Calculated properties

| compound | symmetry | functional | Re ε_r at 633 nm wavelength | ε″(633 nm) |
|---|---|---|---|---|
| Sr₂Rh₄IrSn₃ | P-4m2, tetragonal | r2SCAN | -4.1 | 17 |
| ZrTiCSb | P-6m2 | r2SCAN | -2.5 | 20 |
| TiNiAs₂ | Pnma, orthorhombic | r2SCAN | 4.5 | 19 |
| Mg3Pt4Cu | P4/mmm | r2SCAN | -4.5 | 18 |
| Ra2CaOsO6 | Fm-3m | r2SCAN | 5.3 | 0.52 |
| CrNi2Pt | I-4m2 | r2SCAN | -3.2 | 29 |
| MgPd₈P₂ | C2/m, monoclinic | r2SCAN | -4.1 | 17 |
| Sc₂AlB₆ | Pbam, orthorhombic | r2SCAN | 4.0 | 10 |
| Y4PSeS2 | P2/m | r2SCAN | -3.5 | 2.3 |
| Y₂Rh₅SnB₂ | P4/mbm, tetragonal | r2SCAN | 6.1 | 18 |
| Sc₆SiBi₂ | P-62m, hexagonal | r2SCAN | 3.2 | 14 |
| Cu₃GeO₄ | I-42m, tetragonal | r2SCAN+U | 2.5 | 1.2 |
| Mn2GaAl | P4/mmm | r2SCAN | 1.9 | 17 |
| Zr₅Pb₃O | P6₃/mcm, hexagonal | r2SCAN | 6.6 | 19 |
| cubic lead manganite | - | r2SCAN+U | 3.0 | 2.6 |
| Sr₂RhPd₄Sb₃ | P-4m2, tetragonal | r2SCAN | -7.3 | 11 |
| Sc₂MgRh | Fm-3m, cubic | r2SCAN | 3.7 | 10 |
| Mg₈Ir₂Au | C2/m, monoclinic | r2SCAN | -6.5 | 17 |
| Mg₆AgSn₅ | Cmmm, orthorhombic | r2SCAN | -22 | 15 |
| BaRuInP | P4/nmm, tetragonal | r2SCAN+rVV10 | -4.7 | 9.5 |
| Sc₂CoIr | P4/mmm, tetragonal | r2SCAN | 3.2 | 16 |
| ZrMnAs₂ | P4/nmm, tetragonal | r2SCAN | -2.2 | 20 |
| Ag₃In₂Sn₂ | C2/m, monoclinic | r2SCAN | -20 | 22 |
| Ta₂FeCoRh₂Zn₂ | P-4m2, tetragonal | r2SCAN | 14 | 23 |